Simulation summary

Bi6ZnO7(PO4)2 [C2], interstitial Bi by r2SCAN with HSE06 band edges (remark: further charges may be stable) -> E_ZPL (hole capture, initial charge +2) 2.34 eV, lattice reorganization energy λ (h⁺ capture, initial q = +2) 1.43 eV, mean phonon energy ħω for hole capture at q = +2 34 meV, classical hole capture barrier (q = +2) 0.15 eV, PL peak position for radiative hole capture by the +2 charge state 0.91 eV, emission linewidth at 300 K for hole capture by the +2 charge state 0.68 eV
Si2ON2 [Cmc21], C on O's site by r2SCAN with HSE06 band edges -> E_ZPL (hole capture, initial charge -1) 3.47 eV, lattice reorganization energy λ (h⁺ capture, initial q = -1) 0.98 eV, mean phonon energy ħω for hole capture at q = -1 80 meV, Huang–Rhys factor (lower bound) for hole capture in the -1 charge state 12.3, classical hole capture barrier (q = -1) 1.57 eV, PL peak position for radiative hole capture by the -1 charge state 2.48 eV
As1 Ru1 Ta1 [F-43m], V_{Ta} by r2SCAN with HSE06 band edges -> E_ZPL (hole capture, initial charge 0) 0.87 eV, lattice reorganization energy λ (h⁺ capture, initial q = 0) 0.18 eV, mean phonon energy ħω for hole capture at q = 0 23 meV, Huang–Rhys factor (lower bound) for hole capture in the 0 charge state 7.8, classical hole capture barrier (q = 0) 0.66 eV, PL peak position for radiative hole capture by the 0 charge state 0.69 eV
Nb2 O15 P4 [P2_1], S_{O}, at (0.16, 0.21, 0.32), Wyckoff 2a by r2SCAN with HSE06 band edges (remark: further charges may be stable) -> 0–0 transition energy for electron capture starting from charge state +1 2.82 eV, Franck–Condon relaxation energy on electron trapping by the +1 charge state 2.22 eV, average phonon energy for electron capture in charge state +1 42 meV, Huang–Rhys factor (lower bound) for electron capture in the +1 charge state 52.4, classical nonradiative multiphonon (NMP) barrier for electron capture in charge state +1 0.04 eV